Compound  Space group  Case  Functional  Remark  Result
orthorhombic dicalcium germanide  -  temperature: 600 K  DFT (r2SCAN)  -  phononic part of the thermal conductivity 1.0 W/(m·K); lattice thermal conductivity without isotope scattering 1.0 W/(m·K); κ$_{L}$ at 100 nm grain size 0.91 W/(m·K); phonon thermal diffusivity 0.69 mm²/s; isochoric volumetric heat capacity 1.47 MJ/(m³ K); heat-capacity-weighted anharmonic phonon linewidth as a percentage of frequency 4.5
BaSrY2S5  Pnnm  -  DFT (r2SCAN)  -  net magnetization 0.0 μ_B/atom
D022 VAl3  I4/mmm  Sc substituting for V, 1 in 9  LAK  -  density of states within about 0.4 eV of the Fermi energy 0.277 states/eV per atom
rhombohedral perovskite lanthanum aluminate  -  O-site vacancy neighboring a La-site vacancy  DFT (r2SCAN)  -  E$_{bind}$ for (V$_{\mathrm{La}}$–V$_{\mathrm{O}}$)$^{0}$ from V$_{\mathrm{La}}^{2-}$ + V$_{\mathrm{O}}^{2+}$ (> 0 is attractive) 0.99 eV; E$_{bind}$ for (V$_{\mathrm{La}}$–V$_{\mathrm{O}}$)$^{-}$ from V$_{\mathrm{La}}^{3-}$ + V$_{\mathrm{O}}^{2+}$ (> 0 is attractive) 1.19 eV; E$_{bind}$ for (V$_{\mathrm{La}}$–V$_{\mathrm{O}}$)$^{2-}$ from V$_{\mathrm{La}}^{3-}$ + V$_{\mathrm{O}}^{+}$ (> 0 is attractive) 0.54 eV; E$_{bind}$ for (V$_{\mathrm{La}}$–V$_{\mathrm{O}}$)$^{3-}$ from V$_{\mathrm{La}}^{3-}$ + V$_{\mathrm{O}}^{0}$ (> 0 is attractive) -0.07 eV
SnGe3  Cmcm  (001) surface, 4.2 Å film, hydrogen-capped  hybrid DFT (HSE06)  -  theoretical minimum vertical band gap 2.611 eV
Zn3GaAlSe6  R3  Zn vacancy  r²SCAN with HSE06 band edges  -  0–0 transition energy for hole capture starting from charge state -2 1.47 eV; lattice reorganization energy λ (h⁺ capture, initial q = -2) 0.26 eV; mean energy of the phonons coupled to hole capture by a centre of charge -2 27 meV; Huang–Rhys factor S (lower bound, hole capture, q = -2) 9.8; classical NMP hole-capture barrier (initial charge state -2) 1.37 eV; peak photon energy emitted if hole capture by the -2 charge state is radiative 1.20 eV
V$_{5}$B$_{6}$  No. 65  compare: mixture  RPBE against the same mixture relaxed again  -  ΔE$_{RPBE}$ vs. competing-phase mixture 4 meV atom⁻¹
NiRuCl$_{6}$  No. 146  double counting: following, kelvin: 600  PBEsol+DMFT at 600 K, paramagnetic  -  largest long-lived local moment along one axis in paramagnetic DMFT 1.80 μ_B; maximum instantaneous local moment along a single axis (DMFT) 2.13 μ_B
CaSc2S4  Pnma  holes  r²SCAN + SOC  -  Seebeck coefficient α for a doping density of 1e+18/cm³ at 900 K 656 μV K⁻¹; Seebeck coefficient α for a doping density of 1e+19/cm³ at 900 K 458 μV K⁻¹; Seebeck coefficient α for a doping density of 1e+20/cm³ at 900 K 266 μV K⁻¹; Seebeck coefficient α for a doping density of 1e+21/cm³ at 900 K 117 μV K⁻¹
bismuth platinate pyrochlore  -  -  DFT (r2SCAN)  has imaginary modes; without LO-TO splitting  highest phonon wavenumber at q = 0 (without LO–TO splitting) 651 cm-1
Fr$_{2}$TlZrOF$_{5}$  No. 107  -  r²SCAN shifted to the HSE06 gap + SOC  -  refractive index perpendicular to the c axis at 589 nm 1.69; refractive index n$_{c}$ at 589 nm 1.80
Cr$_{5}$Sn  No. 12  double counting: fixed, bands: pbesol, kelvin: 600  PBEsol+DMFT at 600 K with a fixed double counting, paramagnetic  -  paramagnetic DMFT band gap 0.0 eV; DMFT mass enhancement 1/Z 2.56; DMFT Sommerfeld coefficient per mole of formula units 39.1 mJ/(mol K²); largest long-lived local moment along one axis in paramagnetic DMFT 1.45 μ_B; maximum instantaneous local moment along a single axis (DMFT) 2.66 μ_B
Pt$_{8}$In$_{2}$As  No. 123  -  DFT (r2SCAN)  -  interband imaginary permittivity ε″ at 3 eV 13; interband imaginary permittivity ε″ at 5 eV 7.2
amorphous Fe74B18P8  -  -  DFT (r2SCAN)  a learned potential made the glass  density 7.115 g/cm^3; mean coordination 12.005; mean bond length 2.471 Å; formation energy -0.044 eV/atom
Co$_{3}$Ag$_{4}$Cu$_{5}$  No. 156  -  hybrid DFT (HSE06)  -  net magnetization 0.5 μ_B/atom
Mg$_{4}$NiBi  No. 15  -  hybrid DFT (HSE06)  -  theoretical VBM–CBM gap 0.0 eV